First-principles data

cubic Ga₃AlP₄ (P-43m)
functional: r2SCAN
cv at 298 K: 0.475 J/g·K

tetragonal Pt₅AlGe (P4/mmm)
functional: r2SCAN
ΔEf: -0.60 eV/atom

SrIrTeO6 (P312)
functional: r2SCAN shifted to the HSE06 gap
n(0): 2.16
ε_inf: 4.67
refractive index n (λ = 589 nm): 2.02
double refraction at long wavelengths: 0.388
birefringence value (Δn) at λ = 589 nm: 0.431
direct-transition absorption onset at α = 1 × 10⁴ cm⁻¹: 1.79 eV

tetragonal La₂Co₃IrAs₄ (P-4m2)
functional: r2SCAN
net spin moment: 0.00 μB per atom

Ca10InNb5O24 (P1)
functional: r2SCAN
avg. Bader charge (Ca): 1.60 e
avg. Bader charge (In): 1.96 e
avg. Bader charge (Nb): 2.83 e
avg. Bader charge (O): -1.34 e

LiPdGaF6 (P-31c)
functional: r2SCAN
square root of the c-axis mean-square displacement (MSD) of F at 298 K: 0.108 Å
rms vibrational amplitude of fluorine in a direction perpendicular to c at 298 K: 0.099 Å

tetragonal Rh₂RuO₆ (P4₂/mnm), Ru-99 Moessbauer spectrometry
functional: r2SCAN
Ru isomer shift relative to Ru metal: -0.06 mm/s
Ru Mössbauer quadrupole coupling constant e²qQ: 1.21 mm/s
principal EFG component Vzz at the Ru site: 15.6 ×10²¹ V/m²
asymmetry parameter of the electric field gradient at Ru: 0.97

melt-quenched amorphous C₈₀H₂₀ (mass density 2.310 g cm⁻³)
functional: r2SCAN+rVV10
remark: a learned potential made the glass
minimum thermal conductivity at room temperature (Cahill-Pohl model): 1.9 W m-1 K-1
Cahill-Pohl minimum thermal conductivity at high temperature: 4.0 W m-1 K-1
longitudinal acoustic velocity: 12.2 km/s
transverse speed of sound: 7.12 km/s

monoclinic KCoZrS₃ (P2₁/m)
functional: r2SCAN
maximum spin moment within an atomic sphere: 1.74 μ_B

monoclinic Sr₄O₃F₂ (C2/m)
functional: r2SCAN
Fröhlich α (electrons): 2.98
electron polaron binding energy: 164 meV
electron-polaron mass m_pol: 0.98 m0
⟨ħω_LO⟩: 53 meV

Fm-3m Pt(111) on R-3 In6WO12(0001)
functional: r2SCAN+rVV10 with HSE06 band edges
remark: this method failed a lab check: a barrier's change between two metals on one substrate
n-type Schottky barrier height: 1.01 eV
p-type Schottky barrier height: 2.71 eV

monoclinic La₄SnAs₂Te (P2/m)
functional: r2SCAN+rVV10
imaginary part of the interband dielectric function at 3 eV: 8.3
imaginary part of the interband dielectric function at 5 eV: 8.2